First-principles data

When p-type conduction in monoclinic Ga2S3 is calculated with r2SCAN with spin–orbit coupling, the Seebeck coefficient at 300 K and a carrier concentration of 1e+18 cm⁻³ is 620 μV K⁻¹, the Seebeck coefficient at 300 K and a carrier concentration of 1e+19 cm⁻³ is 423 μV K⁻¹, the Seebeck coefficient at 300 K and a carrier concentration of 1e+20 cm⁻³ is 237 μV K⁻¹ and the Seebeck coefficient at 300 K and a carrier concentration of 1e+21 cm⁻³ is 84 μV K⁻¹.
We ran HSE06 with spin–orbit coupling on p-type conduction in 3C-SiC and found that its Seebeck coefficient at 300 K and a carrier concentration of 1e+18 cm⁻³ is 634 μV K⁻¹, its Seebeck coefficient at 300 K and a carrier concentration of 1e+19 cm⁻³ is 436 μV K⁻¹, its Seebeck coefficient at 300 K and a carrier concentration of 1e+20 cm⁻³ is 241 μV K⁻¹ and its Seebeck coefficient at 300 K and a carrier concentration of 1e+21 cm⁻³ is 76 μV K⁻¹.
We ran HSE06 with spin–orbit coupling on holes in CaMgGeO4 (Pnma) and found that its Seebeck coefficient at 300 K and a carrier concentration of 1e+18 cm⁻³ is 710 μV K⁻¹, its Seebeck coefficient at 300 K and a carrier concentration of 1e+19 cm⁻³ is 512 μV K⁻¹, its Seebeck coefficient at 300 K and a carrier concentration of 1e+20 cm⁻³ is 317 μV K⁻¹ and its Seebeck coefficient at 300 K and a carrier concentration of 1e+21 cm⁻³ is 144 μV K⁻¹.
When n-type carriers in BaB2Se6 (Cmce) is calculated with r2SCAN with spin–orbit coupling, the Seebeck coefficient at 300 K and a carrier concentration of 1e+18 cm⁻³ is -619 μV K⁻¹, the Seebeck coefficient at 300 K and a carrier concentration of 1e+19 cm⁻³ is -421 μV K⁻¹, the Seebeck coefficient at 300 K and a carrier concentration of 1e+20 cm⁻³ is -228 μV K⁻¹ and the Seebeck coefficient at 300 K and a carrier concentration of 1e+21 cm⁻³ is -71 μV K⁻¹.
When electrons in LiBeAs (P4/nmm) is calculated with r2SCAN with spin–orbit coupling, the Seebeck coefficient at 300 K and a carrier concentration of 1e+18 cm⁻³ is -403 μV K⁻¹, the Seebeck coefficient at 300 K and a carrier concentration of 1e+19 cm⁻³ is -212 μV K⁻¹, the Seebeck coefficient at 300 K and a carrier concentration of 1e+20 cm⁻³ is -68 μV K⁻¹ and the Seebeck coefficient at 300 K and a carrier concentration of 1e+21 cm⁻³ is -67 μV K⁻¹.
We ran HSE06 with spin–orbit coupling on p-type conduction in Hf(CN2)2 (Pbcn) and found that its Seebeck coefficient at 300 K and a carrier concentration of 1e+18 cm⁻³ is 559 μV K⁻¹, its Seebeck coefficient at 300 K and a carrier concentration of 1e+19 cm⁻³ is 362 μV K⁻¹, its Seebeck coefficient at 300 K and a carrier concentration of 1e+20 cm⁻³ is 179 μV K⁻¹ and its Seebeck coefficient at 300 K and a carrier concentration of 1e+21 cm⁻³ is 64 μV K⁻¹.
When p-type conduction in TiCoRuAl (F-43m) is calculated with r2SCAN with spin–orbit coupling (remark: The undoped crystal's own electrons and holes change the coefficient by 10 μV/K or more up to 10¹⁹ per cm³ at 300 K, up to 10²⁰ at 600 K and up to 10²⁰ at 900 K, and the second set's often at heavier doping and lower temperature too. Those values hang on the gap, and on giving electrons and holes the same relaxation time. HSE06 gives these bands a gap of 0.80 eV), the Seebeck coefficient at 300 K and a carrier concentration of 1e+18 cm⁻³ is 36 μV K⁻¹, the Seebeck coefficient at 300 K and a carrier concentration of 1e+19 cm⁻³ is 210 μV K⁻¹, the Seebeck coefficient at 300 K and a carrier concentration of 1e+20 cm⁻³ is 109 μV K⁻¹ and the Seebeck coefficient at 300 K and a carrier concentration of 1e+21 cm⁻³ is 29 μV K⁻¹.
We ran HSE06 with spin–orbit coupling on p-type conduction in YZrF7 (P21) (remark: The holes are so heavy that they may hop rather than move in bands, which the calculation assumes) and found that its Seebeck coefficient at 300 K and a carrier concentration of 1e+18 cm⁻³ is 754 μV K⁻¹, its Seebeck coefficient at 300 K and a carrier concentration of 1e+19 cm⁻³ is 555 μV K⁻¹, its Seebeck coefficient at 300 K and a carrier concentration of 1e+20 cm⁻³ is 356 μV K⁻¹ and its Seebeck coefficient at 300 K and a carrier concentration of 1e+21 cm⁻³ is 152 μV K⁻¹.
We ran r2SCAN with spin–orbit coupling on electrons in CaZn(CO3)2 (R-3) and found that its Seebeck coefficient at 300 K and a carrier concentration of 1e+18 cm⁻³ is -508 μV K⁻¹, its Seebeck coefficient at 300 K and a carrier concentration of 1e+19 cm⁻³ is -312 μV K⁻¹, its Seebeck coefficient at 300 K and a carrier concentration of 1e+20 cm⁻³ is -134 μV K⁻¹ and its Seebeck coefficient at 300 K and a carrier concentration of 1e+21 cm⁻³ is -34 μV K⁻¹.
We ran r2SCAN with spin–orbit coupling on electrons in BiCuOSe (P4/nmm) (remark: The undoped crystal's own electrons and holes change the coefficient by 10 μV/K or more up to 10¹⁸ per cm³ at 300 K, up to 10¹⁹ at 600 K and up to 10²⁰ at 900 K, and the second set's often at heavier doping and lower temperature too. Those values hang on the gap, and on giving electrons and holes the same relaxation time. r2SCAN usually makes a gap too narrow. HSE06 gives these bands a gap of 0.72 eV) and found that its Seebeck coefficient at 300 K and a carrier concentration of 1e+18 cm⁻³ is -262 μV K⁻¹, its Seebeck coefficient at 300 K and a carrier concentration of 1e+19 cm⁻³ is -128 μV K⁻¹ and its Seebeck coefficient at 300 K and a carrier concentration of 1e+20 cm⁻³ is -63 μV K⁻¹.
We ran HSE06 with spin–orbit coupling on p-type conduction in hexagonal Laves phase HfAl2 and found that its Seebeck coefficient at 300 K and a carrier concentration of 1e+18 cm⁻³ is -9 μV K⁻¹, its Seebeck coefficient at 300 K and a carrier concentration of 1e+19 cm⁻³ is -9 μV K⁻¹ and its Seebeck coefficient at 300 K and a carrier concentration of 1e+21 cm⁻³ is 38 μV K⁻¹.
When holes in half-Heusler LuNiSb (F-43m) is calculated with HSE06 with spin–orbit coupling, the Seebeck coefficient at 300 K and a carrier concentration of 1e+18 cm⁻³ is 396 μV K⁻¹, the Seebeck coefficient at 300 K and a carrier concentration of 1e+19 cm⁻³ is 214 μV K⁻¹ and the Seebeck coefficient at 300 K and a carrier concentration of 1e+20 cm⁻³ is 83 μV K⁻¹.
When p-type conduction in paraelectric LiNbO3 (R-3c) is calculated with HSE06 with spin–orbit coupling, the Seebeck coefficient at 300 K and a carrier concentration of 1e+18 cm⁻³ is 733 μV K⁻¹, the Seebeck coefficient at 300 K and a carrier concentration of 1e+19 cm⁻³ is 535 μV K⁻¹, the Seebeck coefficient at 300 K and a carrier concentration of 1e+20 cm⁻³ is 338 μV K⁻¹ and the Seebeck coefficient at 300 K and a carrier concentration of 1e+21 cm⁻³ is 156 μV K⁻¹.
When p-type conduction in NaTbSe2 (R-3m) is calculated with r2SCAN with spin–orbit coupling, the Seebeck coefficient at 300 K and a carrier concentration of 1e+18 cm⁻³ is 463 μV K⁻¹, the Seebeck coefficient at 300 K and a carrier concentration of 1e+19 cm⁻³ is 273 μV K⁻¹, the Seebeck coefficient at 300 K and a carrier concentration of 1e+20 cm⁻³ is 136 μV K⁻¹ and the Seebeck coefficient at 300 K and a carrier concentration of 1e+21 cm⁻³ is 46 μV K⁻¹.
When p-type conduction in PdSeO4 (C2/c) is calculated with r2SCAN with spin–orbit coupling (remark: The undoped crystal's own electrons and holes change the coefficient by 10 μV/K or more up to 10¹⁸ per cm³ at 900 K, and the second set's often at heavier doping and lower temperature too. Those values hang on the gap, and on giving electrons and holes the same relaxation time. r2SCAN usually makes a gap too narrow. HSE06 gives these bands a gap of 3.26 eV; The holes are so heavy that they may hop rather than move in bands, which the calculation assumes), the Seebeck coefficient at 300 K and a carrier concentration of 1e+18 cm⁻³ is 762 μV K⁻¹, the Seebeck coefficient at 300 K and a carrier concentration of 1e+19 cm⁻³ is 563 μV K⁻¹, the Seebeck coefficient at 300 K and a carrier concentration of 1e+20 cm⁻³ is 366 μV K⁻¹ and the Seebeck coefficient at 300 K and a carrier concentration of 1e+21 cm⁻³ is 177 μV K⁻¹.
When n-type carriers in Ba2SeO5 (I4mm) is calculated with r2SCAN with spin–orbit coupling, the Seebeck coefficient at 300 K and a carrier concentration of 1e+18 cm⁻³ is -441 μV K⁻¹, the Seebeck coefficient at 300 K and a carrier concentration of 1e+19 cm⁻³ is -248 μV K⁻¹, the Seebeck coefficient at 300 K and a carrier concentration of 1e+20 cm⁻³ is -90 μV K⁻¹ and the Seebeck coefficient at 300 K and a carrier concentration of 1e+21 cm⁻³ is -23 μV K⁻¹.
When p-type conduction in CdInSbS (R3m) is calculated with HSE06 with spin–orbit coupling, the Seebeck coefficient at 300 K and a carrier concentration of 1e+18 cm⁻³ is 143 μV K⁻¹, the Seebeck coefficient at 300 K and a carrier concentration of 1e+19 cm⁻³ is 161 μV K⁻¹ and the Seebeck coefficient at 300 K and a carrier concentration of 1e+20 cm⁻³ is 49 μV K⁻¹.
We ran HSE06 with spin–orbit coupling on p-type conduction in AuSbTe (C2/c) and found that its Seebeck coefficient at 300 K and a carrier concentration of 1e+18 cm⁻³ is 576 μV K⁻¹, its Seebeck coefficient at 300 K and a carrier concentration of 1e+19 cm⁻³ is 380 μV K⁻¹, its Seebeck coefficient at 300 K and a carrier concentration of 1e+20 cm⁻³ is 190 μV K⁻¹ and its Seebeck coefficient at 300 K and a carrier concentration of 1e+21 cm⁻³ is 43 μV K⁻¹.
We ran r2SCAN with spin–orbit coupling on n-type carriers in HoAs (Fm-3m) (remark: The undoped crystal's own electrons and holes change the coefficient by 10 μV/K or more up to 10²⁰ per cm³ at 300 K, up to 10²¹ at 600 K and up to 10²¹ at 900 K, and the second set's often at heavier doping and lower temperature too. Those values hang on the overlap, and on giving electrons and holes the same relaxation time. r2SCAN can close a real gap. In the DFT code and without spin-orbit coupling, HSE06 gives these bands no gap) and found that its Seebeck coefficient at 300 K and a carrier concentration of 1e+18 cm⁻³ is -7 μV K⁻¹, its Seebeck coefficient at 300 K and a carrier concentration of 1e+19 cm⁻³ is -7 μV K⁻¹, its Seebeck coefficient at 300 K and a carrier concentration of 1e+20 cm⁻³ is -9 μV K⁻¹ and its Seebeck coefficient at 300 K and a carrier concentration of 1e+21 cm⁻³ is -12 μV K⁻¹.
We ran r2SCAN with spin–orbit coupling on holes in Mg3Hf2TiN6 (C2/m) (remark: The undoped crystal's own electrons and holes change the coefficient by 10 μV/K or more up to 10¹⁸ per cm³ at 900 K, and the second set's often at heavier doping and lower temperature too. Those values hang on the gap, and on giving electrons and holes the same relaxation time. r2SCAN usually makes a gap too narrow. HSE06 gives these bands a gap of 1.73 eV) and found that its Seebeck coefficient at 300 K and a carrier concentration of 1e+18 cm⁻³ is 489 μV K⁻¹, its Seebeck coefficient at 300 K and a carrier concentration of 1e+19 cm⁻³ is 300 μV K⁻¹, its Seebeck coefficient at 300 K and a carrier concentration of 1e+20 cm⁻³ is 155 μV K⁻¹ and its Seebeck coefficient at 300 K and a carrier concentration of 1e+21 cm⁻³ is 76 μV K⁻¹.
We ran r2SCAN with spin–orbit coupling on electrons in ZnPtTeO6 (P-31c) and found that its Seebeck coefficient at 300 K and a carrier concentration of 1e+18 cm⁻³ is -374 μV K⁻¹, its Seebeck coefficient at 300 K and a carrier concentration of 1e+19 cm⁻³ is -187 μV K⁻¹, its Seebeck coefficient at 300 K and a carrier concentration of 1e+20 cm⁻³ is -57 μV K⁻¹ and its Seebeck coefficient at 300 K and a carrier concentration of 1e+21 cm⁻³ is -54 μV K⁻¹.
We ran HSE06 with spin–orbit coupling on p-type conduction in Ba2ZnBiP (P21/m) and found that its Seebeck coefficient at 300 K and a carrier concentration of 1e+18 cm⁻³ is 330 μV K⁻¹, its Seebeck coefficient at 300 K and a carrier concentration of 1e+19 cm⁻³ is 156 μV K⁻¹ and its Seebeck coefficient at 300 K and a carrier concentration of 1e+20 cm⁻³ is 60 μV K⁻¹.
We ran HSE06 with spin–orbit coupling on holes in Na3OCl (Pm-3m) (remark: The holes are so heavy that they may hop rather than move in bands, which the calculation assumes) and found that its Seebeck coefficient at 300 K and a carrier concentration of 1e+18 cm⁻³ is 791 μV K⁻¹, its Seebeck coefficient at 300 K and a carrier concentration of 1e+19 cm⁻³ is 593 μV K⁻¹, its Seebeck coefficient at 300 K and a carrier concentration of 1e+20 cm⁻³ is 398 μV K⁻¹ and its Seebeck coefficient at 300 K and a carrier concentration of 1e+21 cm⁻³ is 220 μV K⁻¹.
When n-type carriers in Sr(BH4)2 (Pbcn) is calculated with r2SCAN with spin–orbit coupling, the Seebeck coefficient at 300 K and a carrier concentration of 1e+18 cm⁻³ is -568 μV K⁻¹, the Seebeck coefficient at 300 K and a carrier concentration of 1e+19 cm⁻³ is -371 μV K⁻¹, the Seebeck coefficient at 300 K and a carrier concentration of 1e+20 cm⁻³ is -188 μV K⁻¹ and the Seebeck coefficient at 300 K and a carrier concentration of 1e+21 cm⁻³ is -68 μV K⁻¹.